Simulation summary

Q: What does DFT-PBE give for trigonal RbAgGeF6 (space group P3m1)?
A: The cell volume V is 154.3 Å³ and the number of formula units Z is 1.

Task: estimate the BEEF-vdW result for monoclinic calcium lanthanum palladium arsenide (CaLaPd2As2) (space group C2/m).
Answer: volume of the unit cell (Z = 2) 270.8 Å³

Task: estimate the vdW-DF-C09 result for orthorhombic Cs2SnBrCl3I2 (space group Fmm2).
Answer: unit cell volume (Z = 4) 1237 Å³

Q: What does DFT-PBEsol give for trigonal hafnium zirconium sulfide (HfZr2S6) (space group P-3m1)?
A: The volume of the unit cell is 165.4 Å³ and the number of formula units Z is 1.

Task: estimate the vdW-DF3-opt1 result for CuPt-ordered In2SbAs (space group R3m).
Answer: cell volume V (hexagonal axes) 380.2 Å³ and number of formula units Z 3

Q: What does DFT-PBEsol give for orthorhombic Ti2TaNi2PdGe3 (space group Amm2)?
A: The cell volume (18 atoms) is 255.6 Å³ and the volume per atom is 14.20 Å³.

Task: estimate the r²SCAN+rVV10 result for TeSO (space group P21).
Answer: unit-cell volume 984.9 Å³, number of formula units Z 14 and volume per atom 23.45 Å³

Task: estimate the SevenNet-l3i5 (machine-learned potential) result for SrPbTi2O6 (space group I-42m).
Answer: cell volume (20 atoms) 247.3 Å³ and volume per atom 12.36 Å³

Q: What does SevenNet-l3i5 (machine-learned potential) give for rhombohedral manganese vanadium oxide (MnVO3) (space group R3c)?
A: The unit cell volume (hexagonal axes, 30 atoms) is 324.1 Å³.

Q: What does Stillinger-Weber (force field) give for rhombohedral Cd3Zn4S3Te4 (space group R3m)?
A: The unit cell volume (hexagonal axes) is 1111 Å³ and the number of atoms in the cell is 42.

Q: What does MACE-MPA-0 (machine-learned potential) give for monoclinic yttrium zirconate (space group C2/m)?
A: The unit-cell volume (22 atoms) is 372.7 Å³.

Q: What does DFT-r2SCAN give for Ba2SmMgN3 (space group P3m1)?
A: The unit cell volume is 1443 Å³ and the number of formula units Z is 10.

Q: What does PET-OMat-S+D3(BJ) (machine-learned potential) give for orthorhombic potassium calcium iodide (space group Cmcm)?
A: The cell volume (20 atoms) is 780.8 Å³.

Task: estimate the DFT-HSE06 result for Tl2WO6 (space group P321).
Answer: unit cell volume 355.6 Å³ and number of atoms in the cell 27

Q: What does LAK give for cubic Mg-Pt-Ni-Al compound MgPtNiAl (space group F-43m)?
A: The unit cell volume is 224.0 Å³ and the number of atoms in the cell is 16.

Task: estimate the HSE06+D3 result for rhombohedral bismuth magnesium telluride (Bi2MgTe4) (space group R-3m).
Answer: conventional cell volume (hexagonal axes) 634.6 Å³ and number of atoms in the cell 21

Q: What does DFT (LDA) give for tetragonal tungsten molybdenum oxide (WMoO6) (space group P4cc)?
A: The cell volume V (16 atoms) is 205.6 Å³ and the volume per atom is 12.85 Å³.

Q: What does r²SCAN+rVV10 give for orthorhombic NiSi2S5 (space group Cmcm)?
A: The unit cell volume (32 atoms) is 645.1 Å³ and the volume per atom is 20.16 Å³.

Q: What does DFT-r2SCAN give for orthorhombic cobalt palladium telluride (CoPd2Te2) (space group Ibam)?
A: The volume of the conventional unit cell (Z = 4) is 367.0 Å³ and the volume per atom is 18.35 Å³.

Q: What does MACE-MPA-0 (machine-learned potential) give for VRu2Zn (space group P4/mmm)?
A: The unit-cell volume (4 atoms) is 54.70 Å³.

Q: What does HSE06+D3 give for rhombohedral In3GaTeSe3 (space group R3m)?
A: The unit cell volume (hexagonal axes) is 725.7 Å³, the number of formula units Z is 3 and the volume per atom is 30.24 Å³.

Task: estimate the DFT-r2SCAN result for triclinic K3MnGa2O6(OH)4 (space group P1).
Answer: volume of the conventional unit cell 280.0 Å³, number of atoms in the cell 20 and volume per atom 14.00 Å³

Task: estimate the DFT-HSE06 result for rhombohedral Nb-W compound Nb5W3 (space group R32).
Answer: unit cell volume (hexagonal axes) 418.6 Å³, number of atoms in the cell 24 and volume per atom 17.44 Å³

Q: What does DFT-PBE give for trigonal sodium lithium antimonide (Na3Li3Sb2) (space group P3m1)?
A: The volume of the unit cell is 199.5 Å³ and the number of atoms in the cell is 8.

Task: estimate the r²SCAN+rVV10 result for BaPbBr4 (space group P21/m).
Answer: unit cell volume (12 atoms) 382.6 Å³

Task: estimate the PET-OMAD-S (machine-learned potential) result for tetragonal indium gallium aluminum phosphide (InGa2Al2P5) (space group I-4m2).
Answer: volume of the unit cell 425.0 Å³ and number of atoms in the cell 20

Q: What does DFT (LDA) give for trigonal Ca-Au compound Ca3Au2 (space group P-3m1)?
A: The unit-cell volume (Z = 1) is 128.3 Å³.

Task: estimate the HSEsol result for hexagonal lithium iridium phosphide (LiIrP2) (space group P63/mmc).
Answer: volume of the unit cell 107.3 Å³ and number of atoms in the cell 8

Q: What does DFT-HSE06 give for monoclinic PtGeSTe (space group C2/m)?
A: The cell volume V is 343.3 Å³, the number of formula units Z is 4 and the volume per atom is 21.46 Å³.

Task: estimate the SevenNet-l3i5 (machine-learned potential) result for orthorhombic Mn-Fe-Pt-Pd compound MnFe2Pt4Pd5 (space group Pmmm).
Answer: volume of the conventional unit cell 178.9 Å³, number of formula units Z 1 and volume per atom 14.91 Å³

Task: estimate the DFT-HSE06 result for orthorhombic Hg4SeTe3 (space group Pmm2).
Answer: unit cell volume (8 atoms) 271.2 Å³

Task: estimate the DFT-r2SCAN result for tetragonal Sc-Pd-Zn compound ScPd9Zn2 (space group P4/mmm).
Answer: unit cell volume 179.3 Å³ and number of formula units Z 1